ErScWO6 (P312)
functional: DFT (r2SCAN)
calculated density: 7.25 g cm⁻³
energy above the lowest-energy combination of other phases: 41 meV/atom

BiVO4 (P2/c)
functional: DFT-PBE
calculated density: 6.51 g cm⁻³
energy above the lowest-energy combination of other phases: 120 meV/atom
cohesive energy: 5.26 eV/atom
measured: BiVO4 (pucherite, Pbcn): density 6.69 g/cm³

MnWN2 (Pbcm)
functional: DFT (r2SCAN)
calculated density: 10.91 g cm⁻³
cohesive energy: 5.82 eV/atom

CsKZrF6 (F-43m)
functional: DFT (r2SCAN)
calculated density: 3.16 g cm⁻³
energy above the lowest-energy combination of other phases: 34 meV/atom
cohesive energy: 5.05 eV/atom

TmPt4Al (I4/mmm)
functional: DFT (r2SCAN)
calculated density: 16.95 g cm⁻³
energy above the lowest-energy combination of other phases: -7 meV/atom
DOS(E_F): 0.25 per eV per atom

CaMgIn6 (P4/mmm)
functional: DFT (r2SCAN)
calculated density: 6.26 g cm⁻³
energy above the lowest-energy combination of other phases: 27 meV/atom
cohesive energy: 2.51 eV/atom
DOS(E_F): 0.41 per eV per atom

LiLuZnWO6 (R3)
functional: DFT (r2SCAN)
calculated density: 7.67 g cm⁻³
energy above the lowest-energy combination of other phases: 61 meV/atom
cohesive energy: 5.83 eV/atom

Li3BN2 (C2/m)
functional: DFT (r2SCAN)
calculated density: 1.79 g cm⁻³
energy above the lowest-energy combination of other phases: 19 meV/atom
cohesive energy: 4.36 eV/atom
measured: Li3BN2 (α, tetragonal, P42212): density 1.747 g/cm³ (calculated from X-ray cell)

InAlSe3 (R-3)
functional: DFT (r2SCAN)
calculated density: 5.450 g cm⁻³
average nearest-neighbor distance: 2.572 Å
lattice constant a: 6.648 Å
c: 18.09 Å
avg. NN distance at the Se site (3 neighbors): 2.599 Å

β-Ni3Sb
functional: DFT (r2SCAN)
calculated density: 9.81 g cm⁻³
energy above the lowest-energy combination of other phases: 68 meV/atom
cohesive energy: 4.19 eV/atom
DOS(E_F): 0.61 per eV per atom

Ag2PtBr6 (R-3)
functional: rev-vdW-DF2
calculated density: 6.24 g cm⁻³
energy above the lowest-energy combination of other phases: -41 meV/atom

Ba2V3O9 (P21)
functional: DFT (r2SCAN)
calculated density: 4.55 g cm⁻³
energy above the lowest-energy combination of other phases: 3 meV/atom
cohesive energy: 6.08 eV/atom

La(OH)3·H2O (Pm)
functional: r2SCAN+D4
calculated density: 3.78 g cm⁻³

KF (Fm-3m)
functional: DFT (r2SCAN)
calculated density: 2.55 g cm⁻³
energy above the lowest-energy combination of other phases: -548 meV/atom
measured: density 2.505 g/cm³

GdTa2Ge2 (P4/mmm)
functional: DFT (r2SCAN)
calculated density: 11.27 g cm⁻³
cohesive energy: 6.06 eV/atom
DOS(E_F): 0.38 per eV per atom

LuIrSn (P-62m)
functional: r2SCAN+rVV10
calculated density: 13.47 g cm⁻³
energy above the lowest-energy combination of other phases: -89 meV/atom
cohesive energy: 6.12 eV/atom
DOS(E_F): 0.58 per eV per atom

LiLuPb (F-43m)
functional: DFT (r2SCAN)
calculated density: 9.31 g cm⁻³
energy above the lowest-energy combination of other phases: 234 meV/atom
cohesive energy: 3.24 eV/atom
DOS(E_F): 0.12 per eV per atom

güggenite (Cu2MgO3)
functional: DFT (r2SCAN)
calculated density: 5.54 g cm⁻³
energy above the lowest-energy combination of other phases: 28 meV/atom
cohesive energy: 4.47 eV/atom

PaRu2In (Fm-3m)
functional: DFT (r2SCAN)
calculated density: 12.37 g cm⁻³
cohesive energy: 5.77 eV/atom
DOS(E_F): 0.33 per eV per atom

YRu2P2 (I4/mmm)
functional: DFT-PBEsol
calculated density: 7.687 g cm⁻³
average nearest-neighbor distance: 2.479 Å
lattice constant a: 4.009 Å
c: 9.490 Å
avg. NN distance at the P site (5 neighbors): 2.338 Å

ScNi2Si3 (I4/mmm)
functional: DFT (r2SCAN)
calculated density: 4.86 g cm⁻³
energy above the lowest-energy combination of other phases: 12 meV/atom
DOS(E_F): 0.37 per eV per atom

LaTcSi3 (I4mm)
functional: DFT (r2SCAN)
calculated density: 5.71 g cm⁻³
energy above the lowest-energy combination of other phases: 125 meV/atom
cohesive energy: 5.39 eV/atom
DOS(E_F): 0.39 per eV per atom

NbMoH2 (Pmna), without spin polarization
functional: DFT (r2SCAN)
calculated density: 8.10 g cm⁻³
cohesive energy: 4.23 eV/atom
DOS(E_F): 0.48 per eV per atom

LiPt2Ga (Fm-3m)
functional: DFT-PBE
calculated density: 13.94 g cm⁻³
energy above the lowest-energy combination of other phases: -90 meV/atom
cohesive energy: 4.54 eV/atom
DOS(E_F): 0.55 per eV per atom

TlScZrS6 (C2/m)
functional: r2SCAN+rVV10
calculated density: 4.48 g cm⁻³
energy above the lowest-energy combination of other phases: 36 meV/atom
cohesive energy: 4.76 eV/atom

K2MnCl6 (Fm-3m)
functional: r2SCAN+U
calculated density: 2.51 g cm⁻³
measured: density 2.56 g/cm³ (K2PtCl6 type, powder, X-ray density)

Li2MgMn3N3 (P21/m)
functional: DFT (r2SCAN)
calculated density: 4.19 g cm⁻³
energy above the lowest-energy combination of other phases: 102 meV/atom
cohesive energy: 3.73 eV/atom

CrMoCl6 (R3)
functional: r2SCAN+U
calculated density: 3.22 g cm⁻³
energy above the lowest-energy combination of other phases: 64 meV/atom

Sm2Zn6Ge3 (P-62m)
functional: DFT-PBE
calculated density: 7.36 g cm⁻³
energy above the lowest-energy combination of other phases: -4 meV/atom
DOS(E_F): 0.16 per eV per atom

GaAlSe2 (P-3m1)
functional: r2SCAN+D4
calculated density: 4.23 g cm⁻³
energy above the lowest-energy combination of other phases: 48 meV/atom

NaPd3H4 (P-43m)
functional: DFT (r2SCAN)
calculated density: 7.17 g cm⁻³
cohesive energy: 2.98 eV/atom
DOS(E_F): 0.311 per eV per atom

Cs5MnO4 (P-1)
functional: DFT (r2SCAN)
calculated density: 4.53 g cm⁻³
cohesive energy: 3.25 eV/atom